We ran r2SCAN+rVV10 on gadolinium-155 Mössbauer spectra of Br6CrGd (C2) and found that its isomer shift against a source in SmPd3 (Gd) is 0.51 mm/s, its quadrupole coupling (Gd) is 2.46 mm/s, its field gradient Vzz (Gd) is 5.59 ×10²¹ V/m² and its field gradient's asymmetry (Gd) is 0.34.

When the 155Gd Mössbauer spectrum of GdAu2Si2 (I4/mmm) is calculated with DFT (r2SCAN), the isomer shift against a source in SmPd3 (Gd) is 0.71 mm/s, the quadrupole coupling (Gd) is 0.05 mm/s, the field gradient Vzz (Gd) is 0.109 ×10²¹ V/m² and the field gradient's asymmetry (Gd) is 0.67.

We ran DFT (r2SCAN) on gadolinium-155 Mössbauer spectra of CuGdSb2 (P4/nmm) and found that its isomer shift against a source in SmPd3 (Gd) is 0.67 mm/s, its quadrupole coupling (Gd) is 0.57 mm/s, its field gradient Vzz (Gd) is 1.29 ×10²¹ V/m² and its field gradient's asymmetry (Gd) is 0.04.

When the 155Gd Mössbauer spectrum of GdAs (Fm-3m) is calculated with r2SCAN+rVV10, the isomer shift against a source in SmPd3 (Gd) is 0.53 mm/s, the quadrupole coupling (Gd) is -0.08 mm/s, the field gradient Vzz (Gd) is -0.178 ×10²¹ V/m² and the field gradient's asymmetry (Gd) is 0.00.